Simulation summary

filled skutterudite CeRu4P12 was studied in r2SCAN (remark: the magnetic order is undecided), where its net magnetic moment equals 0.00 μB/formula unit.

Within r²SCAN+U, NaV2O4 (Pmmn) (remark: the magnetic order is undecided) is found to have a total magnetic moment of 3.00 μB/formula unit.

BiNbO5 (Immm) was studied in r²SCAN+rVV10, where its total magnetic moment per formula unit equals 0.00 μB.

LiCoAs (P4/nmm) was studied in r2SCAN, where its total spin moment per formula unit equals 0.00 μB.